Within PBEsol, WMnB₂ in Amm2 is found to have a unit cell volume of 74.50 Å³ and a number of formula units Z of 2.
Within PBEsol, double perovskite WMgBa₂O₆ is found to have a volume of the unit cell (40 atoms) of 525.5 Å³.
RuIr in P-6m2 was studied in PET-OMAD-S (machine-learned potential), where its unit cell volume equals 27.31 Å³ and its number of atoms in the cell equals 2.
K2CuBr3 in Pnma was studied in HSE06, where its unit cell volume (Z = 4) equals 747.4 Å³.
Within TM, Al₂InLuO₆ in P4/mmm is found to have a unit cell volume (Z = 1) of 98.50 Å³.
WTa in Cmmm was studied in PBEsol, where its cell volume V equals 66.07 Å³ and its number of atoms in the cell equals 4.
NbTaSc₂O₈ in P2 was studied in SevenNet-0 (machine-learned potential), where its volume of the conventional unit cell equals 144.5 Å³ and its number of formula units Z equals 1.
VMo2Si6 in Immm was studied in OFR2, where its volume of the conventional unit cell equals 235.1 Å³ and its number of atoms in the cell equals 18.
Sc5Ga3 in P63/mcm was studied in MACE-MPA-0 (a learned potential that was trained on PBE), at its own relaxed structure and not DFT's, where its volume of the conventional unit cell equals 341.1 Å³ and its number of atoms in the cell equals 16.
Within PBE, Zr₂MoN₃ in P3̄m1 is found to have a unit-cell volume of 68.49 Å³ and a number of atoms in the cell of 6.
Pd₂AgSe₃ in P3̄m1 was studied in r2SCAN, where its unit cell volume (Z = 2) equals 246.1 Å³ and its volume per atom equals 20.51 Å³.
Within rVV10, C7Br9N in Fdd2 is found to have a cell volume V (136 atoms) of 3068 Å³.
Within PET-OMAD-S (machine-learned potential), ZrZnAg2 in I-4m2 is found to have a unit cell volume of 136.3 Å³, a number of atoms in the cell of 8 and a volume per atom of 17.03 Å³.
Within rigid-ion Morse (force field), Sr₅BaO₆ in C2/m is found to have a cell volume V (24 atoms) of 423.2 Å³.
Within r2SCAN, Li2InAlGe2 in P-4m2 is found to have a unit cell volume of 115.7 Å³ and a number of atoms in the cell of 6.
CaFe3Ge2 in P63/mmc was studied in r2SCAN, where its unit cell volume (12 atoms) equals 198.4 Å³ and its volume per atom equals 16.53 Å³.
Within LDA, ScAlN2 in P4/mmm is found to have a volume of the unit cell of 38.91 Å³ and a number of atoms in the cell of 4.
Within r2SCAN, Mo₂PrSi₂C in P4/mmm is found to have a unit cell volume (Z = 1) of 97.17 Å³.
Within PET-OMat-S (machine-learned potential), In2PbBi2 in C2/m is found to have a cell volume of 621.3 Å³ and a number of atoms in the cell of 20.
MnBaSbF in P4/nmm was studied in r2SCAN+rVV10, where its unit-cell volume equals 193.4 Å³, its number of formula units Z equals 2 and its volume per atom equals 24.18 Å³.
Within r2SCAN, TiRh4Al5 in P4/mmm is found to have a cell volume V of 138.0 Å³ and a number of atoms in the cell of 10.
Ni₃Pt₂CoSi₆ in P4mm was studied in r2SCAN, where its volume of the unit cell equals 150.0 Å³ and its number of formula units Z equals 1.
Within r2SCAN, Au₂LiF₄ in Fd3̄m is found to have a unit-cell volume of 789.6 Å³ and a number of atoms in the cell of 56.
Within PBE+U, VMgF₅ in C2/c is found to have a volume of the conventional unit cell (28 atoms) of 362.3 Å³.